When KBaBi2O6 (Fm-3m) is calculated with GGA-PBE, the E_f is -1.5 eV atom⁻¹. We ran r2SCAN+U on Rb3CoO3Br (P63/m) and found that its ρ is 3.90 g/cm^3 and its decomposition energy (negative if stable) is 37 meV/atom. When AlSb on Ge5Sn3 (ε = −1.2%) with anion-first stacking is calculated with GGA-PBEsol, the barrier strain magnitude is 3.75 %. We ran r²SCAN on CdSc2Te4 (I-4, #82) (uniaxial strain ∥ [001]: -4.5%) and found that its volume is 37 Å³/atom.